DFT results

Crystal	Space group	Case	Functional	Result
ZnAu4PdMg2	P4/mmm, tetragonal	-	r2SCAN	E_above_hull 51 meV atom⁻¹; E_coh per atom 3.29 eV/atom; D(EF) 0.31 per eV per atom; unrenormalised electronic heat capacity coefficient 5.84 mJ/(mol K²); D_calc 12.69 g/cm³; formation energy per atom including spin-orbit coupling -0.463 eV/atom
V4W4Mo3	C2/m	-	r2SCAN	E_above_hull 12 meV atom⁻¹; E_coh per atom 6.23 eV/atom; D(EF) 0.52 per eV per atom; unrenormalised electronic heat capacity coefficient 13.6 mJ/(mol K²); D_calc 12.47 g/cm³; formation energy per atom including spin-orbit coupling -0.094 eV/atom
Co3Pt	I4/mmm	-4.5% uniaxial strain along [001], other dimensions held	PBEsol+DMFT	γ 47.92 mJ/(mol K²)
BiBO3	P21/c, monoclinic	-	r2SCAN, quasi-harmonic to first order, at constant pressure, with the electrons' part, if any	Cp(300 K) from r2SCAN 84.5 J/(mol K)
AlCr2TiC2	P63/mmc, hexagonal	at 5 GPa	PBEsol+DMFT	γ 15.288 mJ/(mol K²)
RhY2Sb	Amm2, orthorhombic	-	r2SCAN	E_above_hull 108 meV atom⁻¹; E_coh per atom 5.09 eV/atom; D(EF) 0.30 per eV per atom; unrenormalised electronic heat capacity coefficient 2.84 mJ/(mol K²); D_calc 6.87 g/cm³; formation energy per atom including spin-orbit coupling -1.028 eV/atom
ZnTi2O10P2	Fdd2, orthorhombic	-	r2SCAN	lattice vibrational entropy at 50 K 20 J/(mol K); lattice vibrational entropy at 100 K 68 J/(mol K); lattice vibrational entropy at 200 K 170 J/(mol K); lattice vibrational entropy at 298 K 258 J/(mol K); lattice vibrational entropy at 600 K 464 J/(mol K); lattice vibrational entropy at 1000 K 638 J/(mol K)
RbSmC2O6	C2/c, monoclinic	-	r2SCAN	Cv(50 K) 48 J/(mol K); Cv(100 K) 97 J/(mol K); Cv(200 K) 138 J/(mol K); Cv(298 K) 163 J/(mol K); Cv(600 K) 208 J/(mol K); Cv(1000 K) 231 J/(mol K)
AlCoGe	Pnma, orthorhombic	-	PBEsol+DMFT	γ 5.724 mJ/(mol K²)
Co2NiTi	P4/mmm, tetragonal	at 7.5 GPa	PBEsol+DMFT	γ 17.580 mJ/(mol K²)
La5Ge4	Pnma, orthorhombic	-	r2SCAN	E_above_hull 13 meV atom⁻¹; E_coh per atom 4.86 eV/atom; D(EF) 0.29 per eV per atom; unrenormalised electronic heat capacity coefficient 6.21 mJ/(mol K²); D_calc 6.27 g/cm³
SrPdCuSb2	P4/nmm	-	r2SCAN	E_above_hull 31 meV atom⁻¹; E_coh per atom 3.62 eV/atom; D(EF) 0.38 per eV per atom; unrenormalised electronic heat capacity coefficient 4.50 mJ/(mol K²); D_calc 7.26 g/cm³; formation energy per atom including spin-orbit coupling -0.645 eV/atom